Computed values

Ti2NiPdCu2In2 in P-4m2 was studied in r2SCAN meta-GGA, where its field gradient Vzz (In) equals 1.02 ×10²¹ V/m², its field gradient's asymmetry (In) equals 0.20, its quadrupole coupling size (In) equals 19.0 MHz and its highest NQR line (In) equals 3.16 MHz.
ordered Cs0.5Rb0.5LiZnO2 in C222 (+2% uniaxial strain along [001]) was studied in MACE-MPA-0 (machine-learned potential), where its volume equals 15.6 Å³ per atom.
HgAlSeBr in P3m1 was studied in r2SCAN+rVV10, where its nearest neighbours (Al–Br) equals 2.24 Å, its nearest neighbours (Al–Se) equals 2.43 Å and its nearest neighbours (Hg–Br) equals 3.68 Å.
P-type conduction in Cu2CdSnTeSe3 in Cm was studied in r2SCAN with spin–orbit coupling (remark: The undoped crystal's own electrons and holes change the coefficient by 10 μV/K or more up to 10¹⁹ per cm³ at 300 K, up to 10²⁰ at 600 K and up to 10²⁰ at 900 K, and the second set's often at heavier doping and lower temperature too. Those values, of which some even have their sign reversed, hang on the gap, and on giving electrons and holes the same relaxation time. r2SCAN usually makes a gap too narrow. HSE06 gives these bands a gap of 0.53 eV), where its highest power factor over relaxation time (with a coefficient of at least 100 microvolt per K, 300 K) equals 6.6 ×10¹⁰ W/(m K² s).
YAgMgTe3 in R3m (temperature: 600, bands: hse06, carriers: electrons, doping: 19) was studied in phonons at Γ and the response to a field (r2SCAN), where its static permittivity, as AMSET was given it equals 12.3 and its polar phonon's effective energy equals 23 meV.
Within r2SCAN meta-GGA, lithium strontium phosphate (LiSrPO4) in P6_1 is found to have a static dielectric constant of 7.7.
YSnF7 in P2_1/c was studied in r2SCAN meta-GGA, where its mean phonon frequency (Y) equals 201 cm-1, its mean phonon frequency (Sn) equals 230 cm-1 and its mean phonon frequency (F) equals 298 cm-1.
Rb4Y3PuSe8 in R-3m was studied in r2SCAN+rVV10 shifted to the HSE06 gap, where its calculated onset above band gap equals 0.25 eV, its onset of direct absorption at 10 per μm equals 3.90 eV, its direct absorption at 589 nm equals 0.00 per μm and its efficiency of an ideal solar cell 0.5 μm thick by direct absorption equals 10.1 %.
La4RhSb in C2/c was studied in r2SCAN meta-GGA, where its nearest neighbours (La–Rh) equals 2.79 Å, its nearest neighbours (La–Sb) equals 3.33 Å and its nearest neighbours (La–La) equals 3.34 Å.
Ag2Au5Zn4 in P-1 was studied in r2SCAN meta-GGA, where its resistivity times mean free path along worst axis equals 16.1 ×10⁻¹⁶ Ω m².
Cd4BeTe5 in Imm2 was studied in PET-MAD-S 1.6 (machine-learned potential), where its shear modulus (Hill average) equals 15.79 GPa, its Young's modulus (Hill average) equals 41.88 GPa, its Poisson's ratio (Hill average) equals 0.327, its longitudinal speed of sound in a polycrystal equals 3.295 km/s, its transverse speed of sound in a polycrystal equals 1.672 km/s and its elastic Debye temperature equals 175.3 K.
Within r2SCAN meta-GGA, CaNbO4 in P-1 is found to have a formation energy of -2.87 eV per atom.
Ge4Sn2S4TeSe in Cm (-1% biaxial strain in the (001) plane) was studied in PET-MAD-S 1.6 (machine-learned potential) (remark: doubtful: it relaxed to a cell whose proportions differ from the given one's by over 8%), where its lowest optical phonon at the zone centre (negative if imaginary) equals 46.05 cm⁻¹.
The (10-12) surface of AlZr4N3 in P63/mmc was studied in r2SCAN meta-GGA, where its surface energy equals 1.97 J/m².
the β-(Al0.25Ga0.75)2O3/β-Al1.25In0.25Ga0.5O3 heterojunction, coherently strained to (010)-oriented β-(Al0.25Ga0.75)2O3 was studied in a dielectric-dependent hybrid with spin–orbit coupling, where its electron barrier from the first layer into the second equals 0.252 eV, its calculated first layer's gap equals 5.583 eV and its calculated second layer's gap equals 6.022 eV.
Al on Zn's site in CdZnS2 in P-4m2 (in the growth that favours it most) was studied in r2SCAN with HSE06 band edges (remark: further charges may be stable), where its formation energy with Fermi level at valence band top (charge +1) equals -1.82 eV and its formation energy with Fermi level at valence band top (charge 0) equals 0.69 eV.